At the r2SCAN level, AmHf(BO3)2 [R-3c] shows a μ_0M_s of 0.67 T. At the r2SCAN level, tin-119 Mössbauer spectra of Sn3Zn2Ca2 [Cmcm] shows a mean isomer shift δ with respect to CaSnO3 or SnO2 of 1.96 mm/s. According to HSE06, the (100) face of PtCaGeSi2 [I4mm] (6.4-Å-thick slab) (remark: doubtful: it includes the strain energy of another functional's geometry) has a γ_surf of 1.0 J m-2. At the r2SCAN+rVV10 with HSE06 band edges level, Si(110) (Fd-3m) with a NiF2(100) (P42/mnm) overlayer shows a valence band lineup (NiF2 measured from Si) of -3.18 eV and a conduction band lineup (NiF2 measured from Si) of 1.69 eV.